Task: estimate the SevenNet-l3i5+D3(BJ) (machine-learned potential) result for CaClI [C2/m].
Answer: softest optical mode frequency at q = 0 (negative if unstable) 37.05 cm⁻¹